Computed values

PdAg [P6̄m2]
functional: SevenNet-0 (machine-learned potential)
softest optical mode frequency at q = 0 (negative if unstable): 63.61 cm^-1

ZnAlAsSe [R3m], Li_Zn, in the growth that favours it most
functional: r2SCAN with HSE06 band edges
remark: further charges may be stable
defect formation energy with EF halfway between the VBM and CBM: 0.34 eV

film of α-V₂C(110) on spinel ZnAl₂S₄(110)
functional: r2SCAN+rVV10
shortest nearest-neighbor distance across the interface: 2.24 Å
interface dipole: -1.19 eV

Y₃Ag₅ [P6̄2m]
functional: r²SCAN
Drude plasma energy ħΩ_p: 3.20 eV
root-mean-square Fermi velocity: 4.07 ×10⁵ m/s
electrical resistivity times electron MFP: 22.1 ×10⁻¹⁶ Ω m²
minimum plasma frequency: 3.01 eV
maximum plasma frequency: 3.56 eV
resistivity–mean free path product along the best axis: 17.3 ×10⁻¹⁶ Ω m²

Li₅Au₂Tl [I4/mmm]
functional: r²SCAN
formation energy per atom: -0.4 eV per atom

C₆H₄CuN₅ [P1̄]
functional: r2SCAN+rVV10
conduction-band effective mass at 9° to the b direction: 4.2 m₀
electron m* at 14° relative to the a axis: 10 m₀
electron effective mass me* at 2° from the (001) normal: 22 m₀

Li₂CuO₂ [Immm], at 300 K
functional: r²SCAN
heat-carrier mean free path (median): 41 nm
thermal-conductivity-weighted median phonon group velocity: 3.8 km/s
median heat-carrier lifetime: 9.6 ps

3R-Ta2CS2 [R-3m], holes
functional: r2SCAN + spin-orbit coupling
remark: The undoped crystal's own electrons and holes change the coefficient by 10 μV/K or more up to 10²¹ per cm³ at 300 K, up to 10²¹ at 600 K and up to 10²¹ at 900 K, and the second set's often at heavier doping and lower temperature too. Those values, of which some even have their sign reversed, hang on the overlap, and on giving electrons and holes the same relaxation time. r2SCAN can close a real gap
thermopower S with 1e+18 carriers/cm³ at 900 K: -22 uV/K
thermopower S with 1e+19 carriers/cm³ at 900 K: -22 uV/K
thermopower S with 1e+20 carriers/cm³ at 900 K: -22 uV/K
thermopower S with 1e+21 carriers/cm³ at 900 K: -23 uV/K

Heusler NbRu₂Al, +1% biaxial strain in the (001) plane
functional: HSE06
remark: doubtful
calculated band gap Eg: 0.3 eV

SiTeSe [C2/m]
functional: r2SCAN+rVV10
remark: has imaginary modes; without LO-TO splitting
maximum zone-center phonon frequency (no LO-TO splitting): 517 cm^-1

Ba₂PtAs₂ [C2/m]
functional: r²SCAN
density of states within about 0.4 eV of the Fermi energy: 0.418 states/eV per atom

MoB₂O₆ [C2]
functional: r2SCAN + spin-orbit coupling
Eg (r2SCAN+SOC): 3.11 eV

triclinic perovskite BiNiO₃, (1̄12) surface, top layer half a layer of O, then half a layer of O, 2 O and O
functional: r2SCAN+U
sphere-integrated magnetic moment of the topmost nickel atoms: 1.61 μ_B

YAgCu [I4mm]
functional: r²SCAN
a-axis length: 3.575 Å
c-axis lattice parameter: 9.101 Å
ρ: 7.432 g/cm³
average nearest-neighbor distance: 2.876 Å

C₁₂H₁₂Br₃N₂Sb [P1̄]
functional: r2SCAN+rVV10
shear elastic modulus: 6.1 GPa
modulus of elasticity: 16.1 GPa
Poisson's ratio σ: 0.33
ρ: 2.40 g/cm³
bulk modulus B: 11.0 GPa
universal anisotropy index A^U: 13

Pd₁₂Au₃Ge [P4/mmm]
functional: r²SCAN
main component Vzz of the EFG tensor at Ge: -2.58 ×10²¹ V/m²
ηQ(Ge): 0.00
magnitude of CQ(Ge): 12.2 MHz
highest-frequency Ge NQR line: 2.04 MHz

Th₂N₂Te [I4/mmm]
functional: r²SCAN
energy above the convex hull: 0.0 meV atom⁻¹
energy of cohesion: 6.83 eV per atom
ρ: 9.28 g/cm³
formation energy E_f calculated with spin–orbit coupling (SOC): -2.077 eV per atom
measured: density 9.44 g/cm³ (U2N2Sb type, X-ray density, X-ray diffraction)

K₂Mn₃Cl₈ [C2/m]
functional: r2SCAN+U+rVV10
mean on-site force constant Φii of K: 37 N/m
mean on-site force constant Φii of Mn: 88 N/m
mean on-site force constant Φii of Cl: 61 N/m

SrCaInGa [F4̄3m]
functional: r²SCAN
CIELAB lightness L*: 81
CIELAB a*: 13
CIELAB b* (+ yellow, − blue): 0.00
CIELAB chroma C*: 13

Sr₀.₅Pb₀.₅Zr₀.₂₅Ti₀.₇₅O₃–K₀.₅Na₀.₅Ta₀.₂₅Nb₀.₇₅O₃ heterointerface on a (001) SrTiO₃ substrate
functional: a dielectric-dependent hybrid + spin-orbit coupling
remark: this method failed a lab check: barrier for electrons
ΔEc (K₀.₅Na₀.₅Ta₀.₂₅Nb₀.₇₅O₃ relative to Sr₀.₅Pb₀.₅Zr₀.₂₅Ti₀.₇₅O₃): -0.492 eV

Sc₄Sb₃Se [Cmmm]
functional: r²SCAN
elastic stiffness constant C44: 34.3 GPa
elastic stiffness constant C55: 69.2 GPa
elastic stiffness constant C66: 33.7 GPa

rhombohedral RbLaSe₂(0001) on a rhombohedral LaCuO₂(011̄2) substrate
functional: r2SCAN+rVV10 with HSE06 band edges
ΔEv (RbLaSe₂ relative to LaCuO₂): 1.91 eV
ΔEc (RbLaSe₂ relative to LaCuO₂): 0.97 eV

Co2O(PO4) [C2/c], at 600 K
functional: r2SCAN+U
κ_lat (a axis): 4.0 W m⁻¹ K⁻¹
lattice thermal conductivity κl in the b direction: 3.7 W m⁻¹ K⁻¹
c-axis lattice thermal conductivity: 3.2 W m⁻¹ K⁻¹

AgCuAl₂Te₄ [I4̄], conduction-band electrons
functional: r2SCAN + spin-orbit coupling
thermopower S with 1e+18 carriers/cm³ at 900 K: -536 uV/K
thermopower S with 1e+19 carriers/cm³ at 900 K: -352 uV/K
thermopower S with 1e+20 carriers/cm³ at 900 K: -220 uV/K
thermopower S with 1e+21 carriers/cm³ at 900 K: -126 uV/K